Q: What does DFT (PBEsol) give for Ba2SrH3O3Br3 (R3) (+2% uniaxial strain along [11-20])?
A: The strain energy is 0.909 meV/atom and the uniaxial stress σ (positive in tension) is 0.721 GPa.

Q: What does DFT (PBEsol) give for Fe₅Ge (No. 164) ((112̄0) biaxial strain, ε = -1%) (remark: doubtful)?
A: The strain energy is 2.802 meV/atom.

Q: What does PET-MAD-S 1.6+D3(BJ) (machine-learned potential) give for Y₃GaO₆ (No. 36) (under uniaxial strain of +0.8% in the [100] direction)?
A: The strain energy is 0.571 meV/atom and the uniaxial stress σ (positive in tension) is 1.736 GPa.

Q: What does MACE-MPA-0 (machine-learned potential) give for PdCo₃SiGe₃ (No. 8) (-2.4% biaxial (100) strain at constant perpendicular cell length)?
A: The strain energy is 17.85 meV/atom and the average in-plane stress (σxx + σyy)/2 (tensile > 0) is -9.402 GPa.

Task: estimate the TM result for InAl₅AsSb₅ (No. 156) ((112̄0) biaxial strain, ε = +1.5%).
Answer: strain energy 4.425 meV/atom and average in-plane stress (σxx + σyy)/2 (tensile > 0) 1.616 GPa

Task: estimate the MACE-MPA-0 (machine-learned potential) result for Al₄SnGeTe₂ (No. 82) (under uniaxial strain of +2.4% in the [110] direction).
Answer: strain energy 2.796 meV/atom and uniaxial stress σ (positive in tension) 1.276 GPa

Q: What does DFT (r2SCAN) give for SnPb2Si13 (P-42m) (+1.2% biaxial strain in the (001) plane)?
A: The strain energy is 2.875 meV/atom and the average in-plane stress (σxx + σyy)/2 (tensile > 0) is 1.647 GPa.

Task: estimate the r²SCAN+D3(BJ)-ATM result for alpha-Na₂UO₄ (shear strain of +4.5% between the [100] and [010] directions).
Answer: strain energy 2.686 meV/atom and shear stress 1.401 GPa

Task: estimate the rVV10 result for epsilon-InSe (P-6m2) (+2.4% uniaxial strain along [0001], other dimensions held).
Answer: strain energy 1.877 meV/atom and uniaxial stress σ (positive in tension) 0.747 GPa

Q: What does DFT (r2SCAN) give for ordered GeSe₀.₅Te₀.₅ (No. 8) (+3% biaxial (001) strain at constant perpendicular cell length)?
A: The strain energy is 9.642 meV/atom and the average in-plane stress (σxx + σyy)/2 (tensile > 0) is 1.985 GPa.

Task: estimate the PET-OMat-S (machine-learned potential) result for BaGa (No. 166) (under uniaxial strain of -1.5% in the [112̄0] direction).
Answer: strain energy 1.258 meV/atom and uniaxial stress σ (positive in tension) -0.698 GPa

Q: What does DFT (r2SCAN) give for Sn₂Ge₅Se₇ (No. 166) ((0001) biaxial strain, ε = +1.5%)?
A: The strain energy is 3.064 meV/atom and the average in-plane stress (σxx + σyy)/2 (tensile > 0) is 1.459 GPa.

Task: estimate the r²SCAN+D3(BJ) result for Li₂TeIBr₅ (No. 8) (under uniaxial strain of +2% in the [100] direction).
Answer: strain energy 1.221 meV/atom and uniaxial stress σ (positive in tension) 0.665 GPa

Q: What does DFT (PBEsol) give for CaPb₃ (No. 221) ((001) biaxial strain, ε = -1%)?
A: The strain energy is 0.922 meV/atom and the average in-plane stress (σxx + σyy)/2 (tensile > 0) is -0.492 GPa.

Q: What does DFT (r2SCAN) give for Ga2BAs3 (I-4m2) (+1.5% biaxial strain in the (001) plane)?
A: The strain energy is 4.272 meV/atom and the average in-plane stress (σxx + σyy)/2 (tensile > 0) is 2.275 GPa.

Task: estimate the DFT (PBEsol) result for TaCo4Cu (F-43m) (+4.5% biaxial strain in the (001) plane, other dimensions held).
Answer: strain energy 69.26 meV/atom and average in-plane stress (σxx + σyy)/2 (tensile > 0) 18.44 GPa